LaO (Fm-3m, #225)
functional: PET-MAD, harmonic, on a structure that the potential relaxed and DFT didn't
first phononic band gap edge ratio from a machine-learned interatomic potential (upper/lower, 1 when there is no gap): 1.53
E_ZP (ML potential): 38.3 meV/atom
S_vib (298 K, MLIP): 58.4 J/(mol K)

Ba2Nb2O7 (Ima2)
functional: a learned potential, harmonic, on a structure that the potential relaxed and DFT didn't
first phononic band gap edge ratio from a machine-learned interatomic potential (upper/lower, 1 when there is no gap): 1.06
E_ZP (ML potential): 60.9 meV/atom
S_vib (298 K, MLIP): 249 J/(mol K)

Zr8NbPb3C6 (P63/mcm, #193), element: Pb
functional: a learned potential, harmonic, on a structure that the potential relaxed and DFT didn't
first phononic band gap edge ratio from a machine-learned interatomic potential (upper/lower, 1 when there is no gap): 1.72
E_ZP (ML potential): 56.7 meV/atom
S_vib (298 K, MLIP): 430 J/(mol K)
average vibrational frequency of Pb from a machine-learning potential: 87 cm-1
rms displacement of Pb along one axis at 298 K from a machine-learned potential: 0.079 Å

Hf2ZrGeO8 (I-42m, #121)
functional: a learned potential, harmonic, on a structure that the potential relaxed and DFT didn't
first phononic band gap edge ratio from a machine-learned interatomic potential (upper/lower, 1 when there is no gap): 1.02
E_ZP (ML potential): 74.4 meV/atom
S_vib (298 K, MLIP): 210 J/(mol K)

MgSnO3 (R3c, #161)
functional: a learned potential, harmonic, on a structure that the potential relaxed and DFT didn't
first phononic band gap edge ratio from a machine-learned interatomic potential (upper/lower, 1 when there is no gap): 1.14
E_ZP (ML potential): 74.1 meV/atom
S_vib (298 K, MLIP): 77.5 J/(mol K)

LiCr(TeO3)2 (P3)
functional: a learned potential, harmonic, on a structure that the potential relaxed and DFT didn't
first phononic band gap edge ratio from a machine-learned interatomic potential (upper/lower, 1 when there is no gap): 1.14
E_ZP (ML potential): 68.4 meV/atom
S_vib (298 K, MLIP): 199 J/(mol K)

Sr2Gd2O5 (R-3m, #166)
functional: PET-OMat, harmonic, on a structure that the potential relaxed and DFT didn't
first phononic band gap edge ratio from a machine-learned interatomic potential (upper/lower, 1 when there is no gap): 1
E_ZP (ML potential): 45.2 meV/atom
S_vib (298 K, MLIP): 245.7 J/(mol K)

Sm2NiO4 (P42/ncm), element: O
functional: a learned potential, harmonic, on a structure that the potential relaxed and DFT didn't
first phononic band gap edge ratio from a machine-learned interatomic potential (upper/lower, 1 when there is no gap): 1.04
E_ZP (ML potential): 54.2 meV/atom
S_vib (298 K, MLIP): 167.3 J/(mol K)
average vibrational frequency of O from a machine-learning potential: 379 cm-1
rms displacement of O along one axis at 298 K from a machine-learned potential: 0.093 Å

Sc3Al5O12 (Ia-3d, #230), element: Sc
functional: a learned potential, harmonic, on a structure that the potential relaxed and DFT didn't
first phononic band gap edge ratio from a machine-learned interatomic potential (upper/lower, 1 when there is no gap): 1.07
E_ZP (ML potential): 85.8 meV/atom
S_vib (298 K, MLIP): 264 J/(mol K)
average vibrational frequency of Sc from a machine-learning potential: 259 cm-1
rms displacement of Sc along one axis at 298 K from a machine-learned potential: 0.065 Å

V2Mo2Fe2Si5 (Ibam)
functional: a learned potential, harmonic, on a structure that the potential relaxed and DFT didn't
first phononic band gap edge ratio from a machine-learned interatomic potential (upper/lower, 1 when there is no gap): 1
E_ZP (ML potential): 49.9 meV/atom
S_vib (298 K, MLIP): 251 J/(mol K)

Hf14ZrMoO32 (P1, #1), element: Mo
functional: a learned potential, harmonic, on a structure that the potential relaxed and DFT didn't
first phononic band gap edge ratio from a machine-learned interatomic potential (upper/lower, 1 when there is no gap): 1
E_ZP (ML potential): 70.4 meV/atom
S_vib (298 K, MLIP): 864 J/(mol K)
average vibrational frequency of Mo from a machine-learning potential: 259 cm-1
rms displacement of Mo along one axis at 298 K from a machine-learned potential: 0.049 Å

BiTi2O6 (P-31m)
functional: PET-MAD, harmonic, on a structure that the potential relaxed and DFT didn't
first phononic band gap edge ratio from a machine-learned interatomic potential (upper/lower, 1 when there is no gap): 1
E_ZP (ML potential): 66.6 meV/atom
S_vib (298 K, MLIP): 172.8 J/(mol K)

Na6Cu3Ti2GeO12 (C2/m)
functional: a learned potential, harmonic, on a structure that the potential relaxed and DFT didn't
first phononic band gap edge ratio from a machine-learned interatomic potential (upper/lower, 1 when there is no gap): 1
E_ZP (ML potential): 62.9 meV/atom
S_vib (298 K, MLIP): 446 J/(mol K)

ordered ScCoGe0.5Si0.5 (Pmc21, #26), element: Ge
functional: a learned potential, harmonic, on a structure that the potential relaxed and DFT didn't
first phononic band gap edge ratio from a machine-learned interatomic potential (upper/lower, 1 when there is no gap): 1.09
E_ZP (ML potential): 42.4 meV/atom
S_vib (298 K, MLIP): 76.8 J/(mol K)
average vibrational frequency of Ge from a machine-learning potential: 197 cm-1
rms displacement of Ge along one axis at 298 K from a machine-learned potential: 0.067 Å

MgZnBeO3 (Cc)
functional: PET-MAD, harmonic, on a structure that the potential relaxed and DFT didn't
first phononic band gap edge ratio from a machine-learned interatomic potential (upper/lower, 1 when there is no gap): 1
E_ZP (ML potential): 81.5 meV/atom
S_vib (298 K, MLIP): 88.2 J/(mol K)

V2Mo2C3 (C2/m)
functional: a learned potential, harmonic, on a structure that the potential relaxed and DFT didn't
first phononic band gap edge ratio from a machine-learned interatomic potential (upper/lower, 1 when there is no gap): 1.81
E_ZP (ML potential): 76.0 meV/atom
S_vib (298 K, MLIP): 114.8 J/(mol K)